Computed values

Fe$_3$Pt$_{12}$V (space group P4/mmm)
functional: DFT-r2SCAN
distance to the convex hull: 0.0 meV atom⁻¹
cohesive energy: 5.79 eV/atom
density of states at the Fermi energy: 0.69 per eV per atom
bare Sommerfeld coefficient: 25.9 mJ/(mol K²)
density ρ: 18.09 g/cm^3
SOC-corrected formation energy: -0.343 eV/atom

BeCuInSe3 (space group Cm)
functional: DFT-r2SCAN
frequency of the lowest Γ-point optical mode (negative values denote imaginary frequencies): 58.15 cm-1
directionally averaged linear coefficient of thermal expansion (CTE) at 300 K: 8.524 ppm/K
thermodynamic Grüneisen parameter γ$_{th}$ at 300 K: 0.981
C$_p$ at 300 K: 137.70 J/(mol K)
S(298.15 K): 203.34 J/(mol K)